hexagonal YAgO2 (#194) by r2SCAN (remark: without LO-TO splitting) => top optical phonon 650 cm-1
hexagonal YCuIn (#189) by r2SCAN => mean linear thermal expansion (100 K) 10.6 ppm/K, mean linear thermal expansion (200 K) 13.3 ppm/K, mean linear thermal expansion (400 K) 14.3 ppm/K, mean linear thermal expansion (500 K) 14.5 ppm/K
trigonal SnTaNbO6 (#163) by r2SCAN => elastic constant (C11) 241 GPa, elastic constant (C12) 125 GPa, elastic constant (C13) 54.0 GPa, elastic constant (C33) 95.8 GPa, elastic constant (C44) 32.0 GPa, elastic constant (C15) 10.8 GPa
rhombohedral PbCu2MnCl6 (#148) by r2SCAN+U => volume 24.3 Å³/atom
Ti5Ta2Mo5 (C2/m) by r2SCAN => resistivity times mean free path along worst axis 15.9 ×10⁻¹⁶ Ω m²
Fd-3m Si(110) on F-43m GaP(110) by r2SCAN+rVV10 with HSE06 band edges => valence offset (film less substrate) 0.35 eV, conduction offset (film less substrate) -0.74 eV; vs expt.: the interface of Si with GaP: valence band offset = 0.8 eV (Si's edge is the higher, photoemission), conduction band offset = 0.33 eV (GaP's edge is the higher, (110) face, amorphous or crystalline Si on GaP(110), photoemission)
NaHg2In2 (I4/mmm), (103) surface by r2SCAN => surface energy 0.30 J/m2
TaMnCo4 (F-43m), (111) surface by r2SCAN => adsorption energy of F by r2SCAN -1.59 eV
monoclinic Ba2SrIrO6 (#12) by r2SCAN => percent change of axes for 1 percent of volume (a) 0.32, percent change of axes for 1 percent of volume (b) 0.35, percent change of axes for 1 percent of volume (c) 0.29
CsCuCl6 (P-1) by HSE06 => calculated least direct gap 1.97 eV, calculated band gap with spin-orbit coupling 1.75 eV
HoNiSb(110) grown on PbSe(110) by r2SCAN+rVV10 => work of separation 2.03 J/m², shortest distance across 2.50 Å
serpentine Ni3Ge2O5(OH)4 (#157) by r2SCAN+U+rVV10 => effective density of valence states at 300 K 2.4e+20 per cm³, distance to the next valence band of its spin 0.00 eV, distance to the valence top of the other spin 0.94 eV
tetragonal Mn2Fe5Zn (#139) by MACE-MPA-0 (machine-learned potential) => volume 11.6 Å³/atom
rhombohedral CdSnS2 (#166) by PBEsol => lowest optical phonon at the zone centre (negative if imaginary) 54.86 cm⁻¹
Cs2Pb(NO3)2Cl2 (I41/amd) by r2SCAN => rms displacement along one axis at 298 K (Cs) 0.193 Å, rms displacement along one axis at 298 K (Pb) 0.128 Å, rms displacement along one axis at 298 K (N) 0.148 Å, rms displacement along one axis at 298 K (Cl) 0.181 Å, rms displacement along one axis at 298 K (O) 0.182 Å
monoclinic K2SnCl2I4 (#12) by PBEsol => lowest optical phonon at the zone centre (negative if imaginary) -28.33 cm⁻¹
cubic Co3InN (#221) by vdW-DF-cx => net moment 0.51 μB/atom
tetragonal GdTeCl (#129) by r2SCAN+rVV10 => mean Bader basin volume (Gd) 17.4 Å³, mean Bader basin volume (Te) 37.3 Å³, mean Bader basin volume (Cl) 22.3 Å³
zinc-blende Si0.5Ge0.5, As(Si)-v(Si) complex, an ordered alloy by HSE06 (remark: As_Si–v_Si(0) can rearrange into a lower defect) => binding energy (positive if they attract) (As_Si(+1) + v_Si(-1) → As_Si–v_Si(0)) 0.40 eV
trigonal Ti9C2O4 (#165) by r2SCAN => volume 11.3 Å³/atom
chalcopyrite CaGeN2 by r2SCAN (remark: signs depend on the cell's orientation) => piezoelectric stress coefficient (e14) 0.57 C/m², piezoelectric stress coefficient (e36) 3.32 C/m²
Al2Si2O7 (Fdd2) by r2SCAN => net moment 0.00 μB/atom
cubic strontium nitrate (Sr(NO3)2) (#205), S(O) defect, in equilibrium with the phases into which the crystal would decompose by r2SCAN with HSE06 band edges (remark: further charges may be stable) => formation energy with Fermi level at valence band top (charge +2) 6.58 eV, formation energy with Fermi level at valence band top (charge +1) 7.81 eV, formation energy with Fermi level at valence band top (charge 0) 9.01 eV
monoclinic Zn6TeS4Se (#8) by AK13 => hole mass (harmonic mean over directions) 0.604 m_e